Formula; Symmetry; Case; Theory; Remark; Result
PbNiC2O6; No. 166; at 5 GPa; HSE06 hybrid DFT; -; relative change in volume ΔV/V0 -5.057 %
Pb2Ti3O8; No. 12; Cr-for-Ti substitution (Cr_Ti), 4h site at (0, 0.26, 0.5); r2SCAN+rVV10 with HSE06 band edges; -; FWHM at room temperature of the luminescence from electron capture by a centre of charge 0 0.64 eV
double perovskite Ba2MgWO6; -; holes in the valence band; HSE06 + SOC; -; "absolute Seebeck coefficient S(T = 600 K) at doping level N = 1e+18 cm⁻³ 825 uV/K; absolute Seebeck coefficient S(T = 600 K) at doping level N = 1e+19 cm⁻³ 627 uV/K; absolute Seebeck coefficient S(T = 600 K) at doping level N = 1e+20 cm⁻³ 428 uV/K; absolute Seebeck coefficient S(T = 600 K) at doping level N = 1e+21 cm⁻³ 232 uV/K"
Y5Ru2Bi; No. 140; -; r2SCAN meta-GGA; -; "Y–Ru nearest-neighbor distance 2.87 Å; Y–Bi nearest-neighbor distance 3.35 Å"
LaMgGa2Al2; P-3m1; -; r2SCAN meta-GGA; -; "occupation n_5d per La atom 2.4; EF-referenced center of mass of the occupied La 5d partial DOS -2.08 eV; occupation n_4f per La atom 0.1; EF-referenced center of mass of the occupied La 4f partial DOS -1.48 eV; occupation n_4s per Ga atom 1.1; EF-referenced center of mass of the occupied Ga 4s partial DOS -6.57 eV"
non-crystalline Hf18.18Si18.18O45.45N18.18; -; La-for-Hf substitution (La_Hf), site-averaged; r2SCAN meta-GGA; "the same calculation in HSE06 failed its lab check in oxides; a learned potential made the glass"; (0/-) acceptor level above the valence band 0.39 eV
Ca5Pd2; C2/c; (100) surface; r2SCAN meta-GGA; -; ΔE_H* (r2SCAN) -0.62 eV
FeTi2O5; Cmcm; at 600 K; r2SCAN+U; -; "a-axis lattice thermal conductivity of a single 100 nm grain 3.6 W/m·K; b-axis κph within one 100 nm crystallite 3.0 W/m·K; κL along c in a single 100 nm grain 3.0 W/m·K"
SrPbSn2O6; P4/nbm; -; r2SCAN meta-GGA; -; computed band gap 2.3 eV
ordered AlSb0.5As0.5; No. 122; (110) facet, Al termination above SbAs; r2SCAN+rVV10; -; change in distance of the outermost Al atoms from the slab midplane on relaxation -0.55 Å
Mn2FePt2CoAl2; No. 115; -; DFT (PBEsol); -; incompressibility 208 GPa
TaNbRhIr; No. 119; -; r2SCAN meta-GGA; -; "Fermi-level DOS projected onto Ta 5d orbitals (per eV per Ta atom) 0.79; Fermi-level DOS projected onto Nb 4d orbitals (per eV per Nb atom) 0.88; Fermi-level DOS projected onto Rh 4d orbitals (per eV per Rh atom) 0.36; Fermi-level DOS projected onto Ir 5d orbitals (per eV per Ir atom) 0.33"